Computed values

derived from AMSET without the carriers' screening of phonons (r2SCAN's bands fitted to HSE06's, with spin-orbit coupling), and from the phonons' Boltzmann equation (r2SCAN) run on tetragonal Cd5 O1 S4 (I-4m2) finished: maximum p-type thermoelectric figure of merit at 600 K (κL scaled from 300 K) = 0.17
derived from AMSET without the carriers' screening of phonons (r2SCAN's bands fitted to HSE06's, with spin-orbit coupling), and from the phonons' Boltzmann equation (r2SCAN+rVV10) run on orthorhombic Ca3AsN finished: maximum p-type thermoelectric figure of merit at 600 K (κL scaled from 300 K) = 0.192